First-principles data

[r2SCAN] VWCr2 [Fm-3m, No. 225]: fractional change in magnetic moment per fractional change in volume = 5.99
[r2SCAN] YHf2Co9 [R-3m, No. 166]: fractional change in magnetic moment per fractional change in volume = 1.24, K = 159 GPa
[r2SCAN] Co2Pd [Fd-3m]: fractional change in magnetic moment per fractional change in volume = 0.42, K = 195 GPa
[r²SCAN+rVV10] MnPdTe2 [R3m, No. 160]: fractional change in magnetic moment per fractional change in volume = 0.29, K = 33.3 GPa
[r2SCAN] Fe3Rh2Pt3 [Immm, No. 71]: fractional change in magnetic moment per fractional change in volume = 0.77, K = 208 GPa
[r2SCAN] Ag6TiF12 [R-3, No. 148]: fractional change in magnetic moment per fractional change in volume = -0.01, K = 61.7 GPa
[r2SCAN] V2Ga [I4/mmm, No. 139]: fractional change in magnetic moment per fractional change in volume = 8.34, K = 112 GPa
[r2SCAN] ScFe6Ge6 [P6/mmm, No. 191]: fractional change in magnetic moment per fractional change in volume = 0.88, K = 133 GPa